DFT results

[HSE06 with spin–orbit coupling] Si0.375Ge0.625/Si0.875Sn0.125 on Si0.875Sn0.125(001): conduction band step from Si0.375Ge0.625 to Si0.875Sn0.125 = -0.279 eV, valence band step from Si0.875Sn0.125 to Si0.375Ge0.625 = 0.172 eV, calculated bandgap of Si0.375Ge0.625 = 0.936 eV, calculated bandgap of Si0.875Sn0.125 = 0.829 eV
[r2SCAN] BaSrAg3 (Cmcm), (010) surface, Sr-terminated, with Ag beneath: E_vac − EF = 2.63 eV
[r2SCAN] Sr3TiAl2O9 (P-3m1), -1% biaxial strain in the (0001) plane: lowest Γ-point phonon frequency excluding acoustic modes (imaginary reported as negative) = 133.0 1/cm
[r2SCAN] MgScNb2N4 (P2/m): resistivity–mean free path product along the worst axis = 22.2 ×10⁻¹⁶ Ω m²
[HSE06] MgGaAlSe3Te (P1): lattice parameter a = 5.853 Å, unit-cell parameter b = 5.968 Å, c-axis lattice parameter = 6.801 Å, theoretical density = 4.197 g/cc, average nearest-neighbor distance = 2.464 Å, mean separation ⟨d⟩ between selenium and its 3 closest neighbors = 2.479 Å
[r2SCAN] Lu3Y5O12 (P1): index of refraction (polarization at polar angle 27° from z, azimuth 162° from x) = 1.946, index of refraction (polarization at polar angle 63° from z, azimuth −25° from x) = 1.948, index of refraction (polarization at polar angle 87° from z, azimuth 67° from x) = 1.949
[r2SCAN+rVV10] AlInN2(110) [wurtzite (10-10)]/Cs2P3(111) interface: ideal work of separation (W_sep) = 0.56 J/m^2, shortest interfacial contact distance = 2.52 Å, interface dipole potential = 2.04 eV
[r2SCAN] MgZn4O5 (P3m1) (remark: signs depend on the cell's orientation): r33 = -3.96 pm/V, r13 = 1.43 pm/V, r51 = 1.38 pm/V, r22 = -0.12 pm/V
[r2SCAN] AgZnPS4 (I-4): energy above the ground-state hull = 0.0 meV/atom, cohesive energy Ec = 3.26 eV per atom, theoretical density = 3.54 g/cc; vs measured: AgZnPS4 (orthorhombic, Pna21): density 3.829 g/cm³ (calculated from X-ray cell)
[r2SCAN+rVV10] BiAsTeSe2 (R3m): E(VB) − E(VB−1) = 1.04 eV
[r2SCAN] SmIrSb (Pnma), Ir-193 Moessbauer spectrometry: Ir IS vs. Ir metal = -0.10 mm/s
[r2SCAN] NbGa (I4_1/amd): incompressibility = 168 GPa
[rev-vdW-DF2] Sn2HfSiO6 (R3): V/N = 15.5 A^3/atom
[LDA] Ba2LaBiO6 (R-3): average electron effective mass = 0.53 mₑ
[r2SCAN] ScTi2Ru3 (P4/mmm): real permittivity ε′ at 633 nm = 15, absorptive part ε2 of the complex permittivity for 633 nm light = 37
[r2SCAN with HSE06 band edges] Na3SbO3 (I-43m), Sn_Sb, under the most favorable growth conditions for the defect (remark: further charges may be stable): defect formation energy at mid-gap = 0.87 eV
[r2SCAN+U and HSE06] In7IrVO8 (F-43m): electronic dielectric constant = 6.17, lattice contribution to the static dielectric constant = 11.8, RI = 2.48, double refraction = 0.000, sub-bandgap reflectance = 0.181, high-frequency polarizability α∞ = 39.9 Å³ per formula unit
[r2SCAN with HSE06 band edges] c-BN(001)/ZrGe2 interface (remark: this method failed its lab check): Schottky barrier Φn = 2.93 eV, Schottky barrier Φp = 2.86 eV
[r2SCAN] lithium superoxide (Pbca): average phonon frequency of the Li atoms = 315 1/cm, average phonon frequency of the O atoms = 377 1/cm
[r2SCAN] Cu2BeSiSe4 (I-42m): B/G = 2.08, longitudinal wave velocity = 4.96 km s⁻¹, shear sound velocity = 2.69 km s⁻¹, Debye sound velocity vD = 3.00 km s⁻¹, T_Debye = 330 K, lower limit of lattice thermal conductivity = 0.79 W m-1 K-1
[r2SCAN] Fe3Ga4Ge3 (Im-3m): incompressibility = 100 GPa
[r2SCAN] hexagonal molybdenum monophosphide, dilute Si impurity (remark: it replaces P): enthalpy of dissolution per solute atom at saturation = 0.25 eV, ΔV = 1.2 Å³ per solute atom
[r2SCAN shifted to the HSE06 gap] KBa3RhO6 (R-3c): index of refraction at 589 nm for light polarized perpendicular to the c-axis = 2.22, refractive index at 589 nm for light polarized along c = 2.20
[r2SCAN] NaAuSn (Pnma): lightness (L*) = 82, a* coordinate in CIELAB color space = -2, color parameter b* = 3, C* = 4